First-principles data

MEAM (force field) predicts that CoFe in Pmm2 has a volume of the unit cell of 91.59 Å³ and a number of formula units Z of 4. LDA predicts that titanium orthosilicate (TiSiO4) in P-6m2 has a cell volume V (12 atoms) of 240.7 Å³. PET-OMAD-S (machine-learned potential) predicts that Sn2Ge5C in Pm has a cell volume V of 362.3 Å³ and a number of atoms in the cell of 16. optB86b-vdW predicts that actinium oxybromide (AcOBr) in P4/nmm has a conventional cell volume (Z = 2) of 137.8 Å³. r2SCAN predicts that KTlPb2Cl6 in R3 has a unit cell volume (hexagonal axes) of 1005 Å³ and a number of formula units Z of 3. r2SCAN gives TiRhCu4 in F-43m a unit cell volume of 300.8 Å³, a number of formula units Z of 4 and a volume per atom of 12.53 Å³. HSE06 gives CsNa2As in R3m a conventional cell volume (hexagonal axes) of 446.4 Å³ and a number of atoms in the cell of 12. r2SCAN gives Zn2GeN2 in Pc a cell volume (Z = 16) of 985.6 Å³. r2SCAN+U predicts that MgTiV2O8 in P-1 has a unit cell volume of 280.3 Å³, a number of atoms in the cell of 24 and a volume per atom of 11.68 Å³. r2SCAN+rVV10 predicts that MnTe in F-43m has a unit cell volume of 246.8 Å³ and a number of formula units Z of 4. r2SCAN gives Ca2Au2Sn in P4/mbm a unit cell volume of 242.0 Å³ and a number of atoms in the cell of 10. LDA gives PbB2SeS3 in C2 a volume of the conventional unit cell of 262.7 Å³, a number of atoms in the cell of 14 and a volume per atom of 18.77 Å³. r2SCAN gives Tb(SeO3)F in P2_1/m a cell volume of 203.2 Å³ and a number of atoms in the cell of 12. HSE06 gives NiPdCu8In2 in Immm a conventional cell volume (Z = 2) of 328.2 Å³. r2SCAN gives Pb3BiNiNb3O13 in P1 a unit-cell volume of 299.5 Å³ and a number of atoms in the cell of 21. r2SCAN predicts that Ti3Be7Si2 in C2 has a volume of the conventional unit cell (24 atoms) of 257.8 Å³. r2SCAN predicts that YPd2Sn in P6_3/mmc has a unit cell volume (Z = 2) of 161.1 Å³ and a volume per atom of 20.14 Å³. r2SCAN predicts that Fr2RhF5 in P4/mmm has a unit cell volume (Z = 1) of 185.3 Å³ and a volume per atom of 23.16 Å³. r2SCAN predicts that Rb2ZrCl2F4 in C2/m has a unit-cell volume of 406.1 Å³, a number of atoms in the cell of 18 and a volume per atom of 22.56 Å³. PET-OMAD-S (machine-learned potential) gives YRh4Ge2 in P4_2/mnm a cell volume V (Z = 2) of 221.1 Å³. PET-OMAD-S (machine-learned potential) predicts that Pb3SnS2Se2 in Pmm2 has a unit cell volume (Z = 1) of 212.5 Å³ and a volume per atom of 26.57 Å³. PBEsol gives rutile-type iridium(IV) oxide a volume of the conventional unit cell (Z = 2) of 63.65 Å³. PET-OMat-S (machine-learned potential) predicts that TiCoIrAl in P4_222 has a unit cell volume (Z = 4) of 219.2 Å³ and a volume per atom of 13.70 Å³. r2SCAN gives Ni2PtAl in P4/mmm a unit cell volume of 49.28 Å³ and a number of atoms in the cell of 4. PBEsol predicts that dinickel silicide (Ni2Si) in Pnma has a volume of the unit cell (12 atoms) of 127.4 Å³ and a volume per atom of 10.62 Å³. PBEsol gives Pb3CdSn2Te6 in Cmmm a cell volume of 758.8 Å³ and a number of formula units Z of 2. r2SCAN gives HoTm5N6 in C2/m a volume of the conventional unit cell (24 atoms) of 330.7 Å³. PBEsol gives BaCuBiTe3 in P2_1/m a unit cell volume of 389.4 Å³ and a number of atoms in the cell of 12. PBEsol gives MnPbSb2O8 in Cmmm a conventional cell volume of 301.5 Å³ and a number of formula units Z of 2. r2SCAN+rVV10 gives TiRuAgAl in I-4m2 a unit cell volume of 119.6 Å³, a number of formula units Z of 2 and a volume per atom of 14.95 Å³. PBE predicts that Ru2CoPd in P4/mmm has a cell volume V (4 atoms) of 53.52 Å³ and a volume per atom of 13.38 Å³. PBEsol predicts that L11 CuPt has a volume of the conventional unit cell (hexagonal axes) of 80.82 Å³, a number of atoms in the cell of 6 and a volume per atom of 13.47 Å³.